Simulation summary

- RbLiZnF6 in P312: PBEsol unit cell volume (Z = 1) 139.2 Å³, volume per atom 15.47 Å³
- ordered Hf0.75Ti0.25O2 in Immm: PBEsol unit cell volume 284.1 Å³, number of atoms in the cell 24
- Cs2AgSbCl6 double perovskite in Fm-3m: LDA unit cell volume 1120 Å³, number of atoms in the cell 40, volume per atom 28.01 Å³
- zircon-type yttrium arsenate in I4_1/amd: r2SCAN unit cell volume (24 atoms) 315.8 Å³, volume per atom 13.16 Å³